Simulation summary

AuInSb in P4/nmm / SevenNet-0 (machine-learned potential) / cell volume V: 156.5 Å³ / number of formula units Z: 2
tetragonal RuCo₃Al₄ in P4/mmm / PBEsol / cell volume V (Z = 1): 94.25 Å³
Ti6MoWCo4 in I4/mmm / HSE06 / cell volume V (24 atoms): 332.0 Å³
rhombohedral LuAsO₃ in R3̄c / PBEsol / cell volume V (hexagonal axes, 30 atoms): 407.6 Å³